Formula & Symmetry & Functional & Remark & Result \\
\hline
Sr3Fe2ZrO9 & P-3m1 & r²SCAN+U & metallic, and in good metals electrons carry most of the heat & bulk over shear modulus 1.71; longitudinal sound speed 7.21 km/s; transverse sound speed 4.13 km/s; mean sound speed 4.59 km/s; Debye temperature 593 K; minimum lattice thermal conductivity 1.6 W/(m K) \\
α-Mg4B2S6O25 & - & r2SCAN meta-GGA & - & bulk over shear modulus 1.30; longitudinal sound speed 6.68 km/s; transverse sound speed 4.12 km/s; mean sound speed 4.54 km/s; Debye temperature 602 K; minimum lattice thermal conductivity 1.6 W/(m K) \\
NiCo2O6 & C2/m & r²SCAN + SOC & - & orbital moments (spins along [0.56 1 −0.52], Co) 0.026 μB; orbital moments (spins along [−0.04 1 0.20], Co) 0.045 μB \\
GaAgPd2Sc4 & R-3m, No. 166 & r2SCAN meta-GGA & - & interband ε2 (3 eV) 7.0; interband ε2 (5 eV) 12 \\